Q: What does DFT (PBE) give for AuCuO2 in R-3m, No. 166?
A: The unit cell volume (hexagonal axes, 12 atoms) is 176.6 Å³.

Q: What does DFT (r2SCAN) give for NbO(PO4) in C2/c?
A: The cell volume V (28 atoms) is 357.6 Å³.

Q: What does MS-PBEl give for Ba2O6PbTa in P4/mmm, No. 123?
A: The unit cell volume is 158.3 Å³ and the number of formula units Z is 1.

Q: What does DFT (PBEsol) give for Mg2PdZn in P4/mmm?
A: The volume of the conventional unit cell (Z = 1) is 65.23 Å³.

Task: estimate the r²SCAN+rVV10 result for KN4NaV2 in I-4, No. 82.
Answer: unit-cell volume 233.8 Å³ and number of formula units Z 2

Q: What does MACE-MPA-0 (machine-learned potential) give for Li2MgSe4Zr in P2/m, No. 10?
A: The unit cell volume is 167.6 Å³ and the number of formula units Z is 1.

Q: What does DFT (r2SCAN) give for ScBO3 in R32?
A: The cell volume (hexagonal axes) is 604.8 Å³, the number of formula units Z is 12 and the volume per atom is 10.08 Å³.

Q: What does SevenNet-0 (machine-learned potential) give for F7HSr3Zn in Amm2, No. 38?
A: The volume of the unit cell (Z = 2) is 377.6 Å³.